Computed values

When Mg$_3$Si$_4$O$_{12}$ (space group Cc, No. 9) is calculated with r²SCAN+rVV10 shifted to the HSE06 gap, the refractive index n at 30° from [100] (λ = 589 nm) is 1.53, the index of refraction along b at a wavelength of 589 nm is 1.55 and the principal refractive index at 589 nm (axis inclined 24° to c) is 1.57.

We ran r²SCAN shifted to the HSE06 gap on Cs3Ag(PO4)2 (space group C2/m) and found that its refractive index n at 49° from [100] (λ = 589 nm) is 1.76, its principal refractive index at 589 nm (axis inclined 41° to c) is 1.71 and its index of refraction along b at a wavelength of 589 nm is 3.58.

We ran r²SCAN shifted to the HSE06 gap with spin–orbit coupling on Rb$_2$BiMoO$_8$P (space group Ibca, No. 73) and found that its n$_a$(589 nm) is 1.87, its index of refraction along b at a wavelength of 589 nm is 1.90 and its n$_c$(589 nm) is 1.87.

We ran r²SCAN shifted to the HSE06 gap on Cu$_2$SrBaO$_4$ (space group P4/mmm, No. 123) and found that its n(E ⊥ c) at 589 nm is 3.73 and its n$_c$(589 nm) is 2.04.

We ran r²SCAN+U shifted to the HSE06 gap on K3Co2PaO6 (space group C2/m) and found that its n(589 nm, E ⊥ ab) is 1.87, its index of refraction along b at a wavelength of 589 nm is 1.97 and its n$_a$(589 nm) is 1.97.

When V$_2$GdRb$_3$O$_8$ (space group P-3m1, No. 164) is calculated with r²SCAN shifted to the HSE06 gap, the n(E ⊥ c) at 589 nm is 1.85 and the n$_c$(589 nm) is 1.90.

When TaFeO$_4$ (space group Pbcn, No. 60) is calculated with r²SCAN+U shifted to the HSE06 gap, the n$_a$(589 nm) is 2.34, the index of refraction along b at a wavelength of 589 nm is 2.28 and the n$_c$(589 nm) is 2.36.